{"compound": "Y2MoRu3", "space_group": "R-3m, no. 166", "method": "r2SCAN", "DOS at the Fermi level [per eV per atom]": 0.66}
{"compound": "Ti3Rh5Pd", "space_group": "P63/mcm, no. 193", "method": "r2SCAN", "DOS at the Fermi level [per eV per atom]": 0.65}
{"compound": "La2LuSi2", "space_group": "P4/mbm", "method": "r2SCAN", "DOS at the Fermi level [per eV per atom]": 0.72}
{"compound": "Ta4Nb2Fe7", "space_group": "R-3m", "method": "r2SCAN", "DOS at the Fermi level [per eV per atom]": 0.79}
{"compound": "K2RhBr2Cl4", "space_group": "I4/mmm", "method": "r²SCAN+rVV10", "DOS at the Fermi level [per eV per atom]": 0.53}
{"compound": "Sc2SiP", "space_group": "Cmcm", "method": "r2SCAN", "DOS at the Fermi level [per eV per atom]": 0.31}
{"compound": "Ba3In2Si3", "space_group": "Cmcm, no. 63", "method": "r2SCAN", "DOS at the Fermi level [per eV per atom]": 0.21}
{"compound": "TiW2B2", "space_group": "P4/mbm, no. 127", "method": "r2SCAN", "DOS at the Fermi level [per eV per atom]": 0.19}
{"compound": "Pd6Ag2S", "space_group": "Fm-3m, no. 225", "method": "r2SCAN", "DOS at the Fermi level [per eV per atom]": 0.30}
{"compound": "MgZrRhIr", "space_group": "F-43m, no. 216", "method": "r2SCAN", "DOS at the Fermi level [per eV per atom]": 0.17}
{"compound": "W3Cr4", "space_group": "I4/mmm, no. 139", "method": "r2SCAN", "DOS at the Fermi level [per eV per atom]": 0.23}
{"compound": "Sc2Ni3Zn4", "space_group": "Fmmm, no. 69", "method": "r2SCAN", "DOS at the Fermi level [per eV per atom]": 0.43}
{"compound": "Ti8Nb6Al", "space_group": "R-3, no. 148", "method": "r2SCAN", "DOS at the Fermi level [per eV per atom]": 0.93}
{"compound": "Sr2CuGa7", "space_group": "P-4m2, no. 115", "method": "r2SCAN", "DOS at the Fermi level [per eV per atom]": 0.27}
{"compound": "Ca4YZn5", "space_group": "P4/mmm, no. 123", "method": "r2SCAN", "DOS at the Fermi level [per eV per atom]": 0.63}
{"compound": "Hf2NbGe6", "space_group": "C222, no. 21", "method": "r2SCAN", "DOS at the Fermi level [per eV per atom]": 0.27}